DFT results

DFT-r2SCAN gives Ti₅Ge₃ (P6₃/mcm) (T = 300 K) a phonon frequency below which 50% of the heat is carried of 93 1/cm and a phonon frequency below which 90% of the heat is carried of 226 1/cm. DFT-r2SCAN gives Ca4MgSi2N6 (Fddd) (at 600 K) a phonon frequency below which 50% of the heat is carried of 174 1/cm and a phonon frequency below which 90% of the heat is carried of 461 1/cm. r²SCAN+U predicts that Ag₂CuFeO₄ (P2/m) (T = 300 K) has a phonon frequency below which 50% of the heat is carried of 69 1/cm and a phonon frequency below which 90% of the heat is carried of 205 1/cm. DFT-r2SCAN predicts that AgMg₂GaS₄ (I4̄2m) (T = 600 K) has a phonon frequency below which 50% of the heat is carried of 36 1/cm and a phonon frequency below which 90% of the heat is carried of 153 1/cm.